First-principles data

formula	space group	theory	unit cell volume (Z = 1) [Å³]
NbMoSe3Te	P3m1	PBE+D3(BJ)	129.0
AlB2-type TiB$_{2}$	#191	GGA-PBE	25.68